DFT results

HSE06 hybrid DFT run on Ba2Cd(OH)6 [P21/c] finished: calculated smallest direct gap = 4.90 eV, calculated electronic band gap E_g with SOC included = 4.90 eV
G0W0 from HSE06 run on Ag₂Nb(S₂)(P₂S₆) [Pnma, No. 62], at the r²SCAN equilibrium geometry finished: calculated smallest direct gap = 3.21 eV
HSE06 hybrid DFT run on alpha-gallium germanium telluride finished: calculated smallest direct gap = 0.91 eV, calculated electronic band gap E_g with SOC included = 0.82 eV
r2SCAN meta-GGA run on FeGaCm₃S₇ [P6₃, No. 173] finished: calculated smallest direct gap = 0.87 eV